Simulation summary

We ran PET-MAD-S 1.6 (machine-learned potential) on rhombohedral LiNO3 (space group R32) and found that its unit cell volume (hexagonal axes) is 151.2 Å³ and its number of formula units Z is 3. We ran r²SCAN on cubic GaNi2Si (space group Fm-3m) and found that its volume of the conventional unit cell is 181.9 Å³, its number of formula units Z is 4 and its volume per atom is 11.37 Å³. When SiGe3 (space group R3m) is calculated with GGA-PBE, the cell volume (hexagonal axes) is 275.7 Å³ and the number of atoms in the cell is 12. When HfRhCuAl (space group F-43m) is calculated with MACE-MPA-0 (machine-learned potential), the cell volume V (16 atoms) is 246.6 Å³. We ran PET-OMAD-S (machine-learned potential) on hexagonal Al3LaNi2 (space group P6/mmm) and found that its unit cell volume (Z = 1) is 99.19 Å³. When YSc2In2N5 (space group R3m) is calculated with MACE-MPA-0 (machine-learned potential), the unit cell volume (hexagonal axes) is 381.5 Å³ and the number of atoms in the cell is 30. We ran r²SCAN on Y4SiPSe2 (space group P2/m) and found that its volume of the unit cell is 193.3 Å³, its number of atoms in the cell is 8 and its volume per atom is 24.16 Å³. We ran HSE on orthorhombic Hf3La2Y2 (space group Amm2) and found that its conventional cell volume (28 atoms) is 819.9 Å³ and its volume per atom is 29.28 Å³. When Sr2Ni2Zn15 (space group R-3m) is calculated with r²SCAN, the unit cell volume (hexagonal axes, Z = 3) is 910.3 Å³. We ran GGA-PBE on B2 FeRh and found that its unit cell volume (Z = 1) is 27.15 Å³ and its volume per atom is 13.58 Å³. When tetragonal H4TaTi (space group I41/amd) is calculated with r²SCAN, the volume of the unit cell is 177.1 Å³ and the number of formula units Z is 4. We ran SCAN+rVV10 on trigonal HfNb2Se6 (space group P-31m) and found that its unit cell volume (9 atoms) is 206.0 Å³ and its volume per atom is 22.89 Å³.